Within r²SCAN, La6Rh2Ir (space group P21/c) is found to have a worst-axis resistivity scaling figure of merit ρ0 × λ of 34.1 ×10⁻¹⁶ Ω m².
Ta₂PtC (space group R3̄m) was studied in r²SCAN, where its Ta-5d N(EF) per eV per Ta atom equals 0.65, its Pt-5d N(EF) per eV per Pt atom equals 0.69 and its C-2p N(EF) per eV per C atom equals 0.080.
K2ZnP2O7 (space group P42/mnm) was studied in r²SCAN, where its ∂Eg/∂p equals 96.5 meV/GPa, its calculated V(dE_g/dV) equals -4.93 eV, its calculated logarithmic volume derivative of the minimum direct bandgap equals -4.93 eV and its B equals 51.1 GPa.
HfRhSn (space group F4̄3m) was studied in r²SCAN, where its plasma energy ħω_p equals 3.92 eV, its root-mean-square Fermi velocity equals 3.26 ×10⁵ m/s and its product of electrical resistivity ρ and carrier mean free path λ equals 11.4 ×10⁻¹⁶ Ω m².
Within r²SCAN, FeRhPt₆ (space group P4/mmm) is found to have a plasma energy ħω_p of 5.78 eV, a root-mean-square Fermi velocity of 4.36 ×10⁵ m/s, a product of electrical resistivity ρ and carrier mean free path λ of 7.71 ×10⁻¹⁶ Ω m², a smallest principal plasma frequency of 5.69 eV, a plasma frequency along the direction where it is highest of 5.83 eV and a ρ × λ (best axis) of 7.57 ×10⁻¹⁶ Ω m².
Ca₂LaNi₃Pt₆ (space group R3̄m) was studied in r²SCAN, where its density of states at the Fermi energy equals 0.57 per eV per atom.
Within PET-MAD-S 1.6 (machine-learned potential), ZnSc2O4 (space group Fd-3m) is found to have a polycrystalline longitudinal sound velocity of 7.835 km/s, a transverse elastic wave velocity in the polycrystal of 4.269 km/s and a Debye temperature from elastic constants of 622.0 K.
Cu₃Fe₄(PO₄)₆ (space group P1̄) was studied in r²SCAN+U, where its elastic tensor component C11 equals 302 GPa, its elastic tensor component C12 equals 85.3 GPa, its elastic tensor component C13 equals 68.2 GPa, its elastic tensor component C22 equals 205 GPa, its elastic tensor component C23 equals 72.2 GPa and its elastic tensor component C33 equals 163 GPa.
TiS₃ (space group P2₁/m) was studied in SCAN+rVV10, where its electron effective mass equals 0.85 mₑ.
TiH2I3 (space group P63/mmc) was studied in r²SCAN+U+rVV10, where its net magnetic moment μ equals 0.00 μB per atom.
the (011̄2) delafossite-type CuTaN₂ surface (top layer N, then CuTa, from the bulk band edges) was studied in HSE, where its VBM depth below vacuum equals 5.59 eV.
Within r²SCAN, AcTl₃ (space group Pm3̄m) is found to have a principal EFG component Vzz at the Ac site of 0.00 ×10²¹ V/m², a principal EFG component Vzz at the Tl site of 27.9 ×10²¹ V/m² and an EFG asymmetry (Tl) of 0.00.
Within r²SCAN, W₃Pt₂N (space group P4₁32) is found to have an average volume per atom of 13.5 Å³ per atom.
Within r²SCAN, L12 Ni3Ge (space group Pm-3m) (spin-orbit: if heavy) is found to have a phonon-limited electrical resistivity at 300 K in the lowest-resistivity direction of 37.27 micro-ohm cm, a resistivity anisotropy ρ_max/ρ_min of 1.00, a phonon-limited resistivity at 77 K from the Ziman formula (r2SCAN, including any spin-orbit correction) of 5.41 micro-ohm cm, a phonon-limited TCR at 300 K (r2SCAN, including any SOC correction) of 0.366 % per K, an electron Drude lifetime τD at T = 300 K from r2SCAN, with spin–orbit correction if any of 36.0 fs and a ħω_p (r2SCAN, incl. any SOC correction) of 1.91 eV.
AsOFCl₂ (space group P2₁/c) (at p = 4 GPa) was studied in r²SCAN+D3(BJ) (remark: doubtful), where its harmonic average of the effective mass of holes over crystal directions equals 5.461 mₑ.
Within HSE, the (010) AgMoF₆ surface (space group P1̄) (top layer F, then 2 F, from the bulk band edges) is found to have an E_vac − E_CBM of 5.53 eV.
C2H6O6S2Zn (space group Cc) was studied in r²SCAN+rVV10, where its elastic tensor component C46 equals -0.9 GPa.
Within r²SCAN+U+rVV10, Tl₂CaFeCl₆ (space group P2₁/c) is found to have an energy above the ground-state hull of 20 meV atom⁻¹, a ρ of 4.56 g/cm3 and a DFT+SOC formation energy of -1.619 eV atom⁻¹.
LiZrRhSi (space group F4̄3m) was studied in LDA, where its bulk modulus K equals 167 GPa.
The S self-interstitial in KCuS (space group Pnma) (optimal growth conditions for forming the defect) was studied in r²SCAN+rVV10 with HSE06 band edges (remark: further charges may be stable), where its defect formation energy at the valence band maximum (q = 0) equals 1.63 eV, its defect formation energy at the valence band maximum (q = -1) equals 3.08 eV and its defect formation energy at the valence band maximum (q = -2) equals 5.59 eV.
Within r²SCAN+rVV10 and r²SCAN, WMoS₄ (space group P6̄m2) is found to have a maximum TSM electromechanical coupling k² of 0.1 %, a maximum clamped-film piezoelectric constant e31,f of 0.11 C/m² and a (e31,f²/ε)_max of 0.1 GPa.
La2Ir4BiSb3 (space group P-4m2) was studied in r²SCAN, where its mean-field critical temperature equals 276 K, its paramagnetic Curie–Weiss temperature equals 276 K and its magnon band width equals 577 meV.
Within r²SCAN+rVV10, C6H8N4S (space group C2/c) is found to have an electron effective mass for density of states calculations of 6.0 mₑ, an effective density of states at the conduction band edge at 300 K of 3.7e+20 cm^-3, an E_CB2 − E_CB1 of 0.00 eV, an effective mass of holes of 9.6 mₑ, a hole density-of-states effective mass of 9.1 mₑ and an effective density of states in the valence band at 300 K of 6.8e+20 cm^-3.
MgB₂C₂ (space group Cmce) was studied in r²SCAN, where its net magnetic moment μ equals 0.00 μB per atom.